With r2SCAN meta-GGA, we obtain for La2MgIr3Ge4 (P-4m2) a nearest-neighbour Ir–Ge distance of 2.46 Å, a nearest-neighbour Mg–Ge distance of 2.63 Å and a nearest-neighbour La–Ge distance of 3.28 Å.